Simulation summary

1. C16H26Cu2N4O12 (P-1), (010) surface, ending in H (out of H2O) over 2 H (out of 6 H), C, H (out of H2O), H, C, H (out of HO), C and CO2, from the bulk band edges: HSE06 surface electron affinity 2.73 eV
2. Nb2VWAl2 (C2/m): rVV10 density of states within about 0.4 eV of the Fermi level 0.782 states/eV per atom
3. Zn<sub>4</sub>GeSe<sub>5</sub> (I4): PBEsol (remark: doubtful) static dielectric constant 44.4
4. Sr2YMoO6 (P21/c): r²SCAN+U rms displacement at 298 K (Mo, a) 0.056 Å, rms displacement at 298 K (Mo, b) 0.058 Å, rms displacement at 298 K (Mo, c) 0.057 Å, rms displacement at 298 K (O, a) 0.091 Å, rms displacement at 298 K (O, b) 0.095 Å, rms displacement at 298 K (O, c) 0.094 Å
5. cubic Ag<sub>2</sub>O (Pn-3m): r²SCAN field gradient Vzz (Ag) -19.3 ×10²¹ V/m², field gradient's asymmetry (Ag) 0.00, field gradient Vzz (O) 0.00 ×10²¹ V/m²
6. CoGa2 (P4/mmm), dilute Pt solute: r²SCAN heat of solution of Pt -0.69 eV, heat of solution of Pt at saturation 0.73 eV, change of volume by one atom of Pt 2.5 Å³
7. CrVO<sub>4</sub> (Cc): r²SCAN+U with independent particles and r²SCAN+U's gap, at long wavelengths long-wave birefringence by independent particles 0.479, long-wave refractive index by independent particles 3.02
8. Nb6WPt (I4/mmm): r²SCAN states at Fermi level with spin-orbit coupling 0.74 per eV per atom, cohesive energy with spin-orbit coupling 6.53 eV/atom
9. TiSnO<sub>3</sub> (P2<sub>1</sub>/m), H<sub>i</sub>: r²SCAN+rVV10 with HSE06 band edges (remark: further charges may be stable) unpaired electrons (charge +1) 0.00, unpaired electrons (charge 0) 1, unpaired electrons (charge -1) 0.00
10. TlGaGeF6 (C2): r²SCAN field gradient Vzz (Tl) -8.51 ×10²¹ V/m², field gradient's asymmetry (Tl) 0.60, field gradient Vzz (Ga) 9.05 ×10²¹ V/m², field gradient's asymmetry (Ga) 0.11, quadrupole coupling size (Ga) 37.4 MHz, highest NQR line (Ga) 18.7 MHz
11. Ho<sub>3</sub>N<sub>2</sub>Se (P6<sub>3</sub>/mmc): isotropic Eliashberg theory in r²SCAN superconducting temperature by isotropic Eliashberg theory 0.0 K
12. Ni4CuSe8 (F-43m): HSE06 (remark: doubtful: the cells may be in different spin or electronic states, so their differences needn't come from the stated change) volume 19.1 Å³/atom
13. CuAlTeSe (Cc), at 300 K: r²SCAN lattice thermal conductivity (a) 6.5 W/(m K), lattice thermal conductivity (b) 6.1 W/(m K), lattice thermal conductivity (c) 7.1 W/(m K)
14. AgBiPdS<sub>3</sub> (P2<sub>1</sub>2<sub>1</sub>2<sub>1</sub>): r²SCAN band centre from the valence band top (filled shells, Pd 4d) -2.84 eV, electrons per atom (filled shells, S 3p) 4.6, band centre from the valence band top (filled shells, S 3p) -3.15 eV
15. KAuPaTe<sub>4</sub> (P2<sub>1</sub>/m): r²SCAN+rVV10 nearest neighbours (Au–Te) 2.63 Å, nearest neighbours (Pa–Te) 3.02 Å, nearest neighbours (K–Te) 3.46 Å
16. Ti2I3Br3 (P-62m): r²SCAN+U+rVV10 hole mass (in the ab plane) 7.9 m_e, hole mass (along c) 1.2 m_e
17. Be<sub>2</sub>PH (P2<sub>1</sub>/m): r²SCAN+rVV10 volume 11.0 Å³/atom
18. Fe<sub>5</sub>Ga (Cmmm): PBEsol+DMFT at 600 K with a fixed double counting magnetic ions' share of the states at the poorer edge of the gap by DMFT, taken as 0 if there is no gap or a wide band sets it 0.00 %, mean lasting moment of the Fe atoms by DMFT 1.74 μB
19. Bi<sub>8</sub>Se<sub>7</sub> (P-3m1): r²SCAN+rVV10 mean on site force constant (Bi) 84 N/m, mean on site force constant (Se) 66 N/m
20. LuIrSi (Pnma), electron transport: HSE06 + spin-orbit coupling highest power factor over relaxation time (300 K) 0.80 ×10¹⁰ W/(m K² s), highest power factor over relaxation time (600 K) 2.3 ×10¹⁰ W/(m K² s), highest power factor over relaxation time (900 K) 4.0 ×10¹⁰ W/(m K² s)
21. NbVSe<sub>4</sub> (P-6m2): r²SCAN+rVV10 states at the Fermi level 0.21 per eV per atom
22. CH<sub>3</sub>CsN<sub>2</sub>O (P2<sub>1</sub>2<sub>1</sub>2<sub>1</sub>), electron transport: r²SCAN + spin-orbit coupling highest power factor over relaxation time (300 K) 3.7 ×10¹⁰ W/(m K² s), highest power factor over relaxation time (900 K) 19 ×10¹⁰ W/(m K² s)
23. Hf<sub>2</sub>ZrIr<sub>2</sub>CuAl<sub>3</sub> (Amm2): r²SCAN elastic constant (C11) 197 GPa, elastic constant (C12) 141 GPa, elastic constant (C13) 144 GPa, elastic constant (C22) 271 GPa, elastic constant (C23) 98.9 GPa, elastic constant (C33) 270 GPa
24. Ce2OsPt3Si4 (P-4m2): HSE06 calculated band gap 0.00 eV